Calculated properties

Task: estimate the OFR2 result for hexagonal Co3Ir (space group P63/mmc, hexagonal).
Answer: computed band gap 0.0 eV

Task: estimate the DFT-r2SCAN result for Sc4Pd15In (space group P4/mmm).
Answer: resistivity times mean free path along worst axis 22.5 ×10⁻¹⁶ Ω m²

Task: estimate the DFT-r2SCAN result for monoclinic Ba2Zn2Ga3 (space group C2/m, monoclinic).
Answer: quadrupole coupling size (Zn) 15.8 MHz and highest NQR line (Zn) 4.33 MHz

Q: What does DFT-r2SCAN give for tetragonal Li2LaAlO4 (space group I-42m, tetragonal)?
A: The field gradient Vzz (Li) is 0.33 ×10²¹ V/m², the field gradient's asymmetry (Li) is 0.00, the quadrupole coupling size (Li) is 0.320 MHz, the highest NQR line (Li) is 0.160 MHz, the field gradient Vzz (La) is 1.33 ×10²¹ V/m² and the field gradient's asymmetry (La) is 0.00.

Q: What does DFT-HSE06 give for a (001) slab of tarapacaite (K2CrO4) (K-terminated, with 2 O beneath, from the bulk band edges)?
A: The surface ionization energy is 6.5 eV.

Task: estimate the DFT-r2SCAN result for tetragonal Yb2BeSi2O7 (space group P-421m, tetragonal).
Answer: energy above hull 16 meV/atom, cohesive energy 6.25 eV/atom, density 6.27 g/cm³ and formation energy with spin-orbit coupling -3.143 eV/atom

Q: What does DFT-r2SCAN give for monoclinic CuMg4O5 (space group C2/m, monoclinic) (300 K)?
A: The median free path (heat carriers) is 85 nm, the median speed (heat carriers) is 5.1 km/s and the median lifetime (heat carriers) is 14 ps.

Q: What does r2SCAN with HSE06 band edges give for O on S's site in antifluorite Na2S (space group Fm-3m)?
A: The unpaired electrons (charge +1) is 1 and the unpaired electrons (charge 0) is 0.00.

Q: What does HLE16 give for tetragonal ordered BeZn0.5Hg0.5S2 (space group P-42m, tetragonal)?
A: The mean electronic relative permittivity is 5.018 and the long-wavelength refractive index (mean over directions) is 2.240.

Task: estimate the DFT-r2SCAN result for tetragonal Sr2YRh4Sb3 (space group P-4m2, tetragonal).
Answer: states at the Fermi level per eV per atom of its element (Sr 4d) 0.33, states at the Fermi level per eV per atom of its element (Y 4d) 0.40, states at the Fermi level per eV per atom of its element (Rh 4d) 0.53, states at the Fermi level per eV per atom of its element (Sb 5s) 0.023 and states at the Fermi level per eV per atom of its element (Sb 5p) 0.36

Task: estimate the DFT-r2SCAN result for Pt2AgZn6 (space group C2/m).
Answer: elastic constant (C44) 65.7 GPa, elastic constant (C55) 33.2 GPa, elastic constant (C66) 66.9 GPa, elastic constant (C15) 14.2 GPa, elastic constant (C25) -3.8 GPa and elastic constant (C35) -15.7 GPa

Q: What does DFT-HSE06 give for a N dopant on an O site neighboring a Ge dopant on a La site in A-La2O3 (remark: some electrons of Ge_La–N_O(-4) may be the host's own)?
A: The binding energy (positive if they attract) (Ge_La(-3) + N_O(-1) → Ge_La–N_O(-4)) is 0.34 eV.

Task: estimate the DFT-r2SCAN result for monoclinic MnVFe10 (space group C2/m, monoclinic) (remark: doubtful).
Answer: formation energy 0.0 eV/atom

Task: estimate the r2SCAN+U result for Mo2O2(PO4)(P2O7) (space group P21/c).
Answer: energy above hull 1 meV/atom and density 2.90 g/cm³

Q: What does DFT-r2SCAN give for cubic Ba4Zn6F19 (space group I23, cubic)?
A: The interband ε2 (0.5 eV) is 0.30, the interband ε2 (0.75 eV) is 0.84, the interband ε2 (1 eV) is 0.34, the interband ε2 (1.25 eV) is 0.17, the interband ε2 (1.5 eV) is 0.17 and the interband ε2 (2 eV) is 0.10.

Task: estimate the DFT-HSE06 result for the I-42d ZnGeAs2(100)/I-42d ZnGeP2(100) interface, coincidence cell 3 (remark: not checked against measurements).
Answer: valence offset (film less substrate) 0.45 eV and conduction offset (film less substrate) -0.37 eV

Task: estimate the DFT-PBEsol result for trigonal LaAl2SiSn (space group P3m1, trigonal).
Answer: elastic constant C33 104.2 GPa, elastic constant C44 33.63 GPa, Drude plasma energy (mean over directions) 3.993 eV, Drude plasma energy (in the basal plane) 4.729 eV, Drude plasma energy (along c) 1.763 eV and resistivity times mean free path, ρλ (mean over directions) 19.22 10⁻¹⁶ Ω m²

Task: estimate the DFT-r2SCAN result for tetragonal Hf3CrNi12 (space group P4/mmm, tetragonal).
Answer: mean Bader charge (Hf) 1.59 e, mean Bader charge (Cr) 0.84 e and mean Bader charge (Ni) -0.47 e

Q: What does r2SCAN+rVV10 give for P-3m1 Nd2O2Se(0001) deposited on I41/amd GdVO4(110)?
A: The work of separation is 0.92 J/m², the shortest distance across is 2.13 Å and the interface dipole is -0.82 eV.

Task: estimate the DFT-r2SCAN result for hexagonal Hf3PdAu2Al3 (space group P-62m, hexagonal).
Answer: electrons per atom (filled shells, Al 3p) 2.5 and band centre from the Fermi level (filled shells, Al 3p) -3.39 eV

Measurements on KHSiO3 (phase not stated) find a refractive index of 1.5 (at 589 nm, middle principal value).
Task: estimate the r2SCAN shifted to the HSE06 gap result for orthorhombic KHSiO3 (space group Cmce, orthorhombic).
Answer: refractive index at 589 nm (along a) 1.52, refractive index at 589 nm (along b) 1.57 and refractive index at 589 nm (along c) 1.52

Task: estimate the r2SCAN+rVV10 result for monoclinic MgAs2S4 (space group C2/m, monoclinic).
Answer: energy above hull 53 meV/atom, cohesive energy 3.45 eV/atom and density 3.31 g/cm³

Task: estimate the DFT-r2SCAN result for hexagonal TiSnS2 (space group P63/mmc, hexagonal).
Answer: resistivity times mean free path along worst axis 68.0 ×10⁻¹⁶ Ω m² and spin polarisation of current -8 %

Task: estimate the r2SCAN+rVV10 result for amorphous (SiO2)0.6(ZnO)0.4 (remark: a learned potential made the glass).
Answer: harmonic heat capacity (500 K) 0.777 J/(g K) and harmonic heat capacity (600 K) 0.819 J/(g K)